Simulation summary

Q: What does r2SCAN+rVV10 give for P2 S3 Se3 Sn1 (R3)?
A: The Sn 5s orbital occupancy per atom is 1.3, the VBM-referenced center of mass of the occupied Sn 5s partial DOS is -7.91 eV, the Sn 5p orbital occupancy per atom is 2.0, the P 3p orbital occupancy per atom is 3.0, the Se 4p orbital occupancy per atom is 4.3 and the VBM-referenced center of mass of the occupied Se 4p partial DOS is -2.38 eV.

Task: estimate the r²SCAN result for Zr2NiIn5 (P42/mnm).
Answer: In 5p orbital occupancy per atom 2.1 and occupied In 5p band centre relative to EF -3.09 eV

Task: estimate the r2SCAN+rVV10 result for C4H7AsO2S2 (Fdd2).
Answer: As 4p orbital occupancy per atom 2.3, VBM-referenced center of mass of the occupied As 4p partial DOS -3.48 eV, O 2p orbital occupancy per atom 4.7, VBM-referenced center of mass of the occupied O 2p partial DOS -4.14 eV, S 3p orbital occupancy per atom 4.2 and VBM-referenced center of mass of the occupied S 3p partial DOS -2.14 eV

Q: What does r²SCAN give for Sc5 Ti1 Zn6 (Cmmm)?
A: The Sc 3d orbital occupancy per atom is 2.2, the occupied Sc 3d band centre relative to EF is -1.58 eV, the Ti 3d orbital occupancy per atom is 3.1, the occupied Ti 3d band centre relative to EF is -1.20 eV, the Zn 3d orbital occupancy per atom is 9.9 and the occupied Zn 3d band centre relative to EF is -7.24 eV.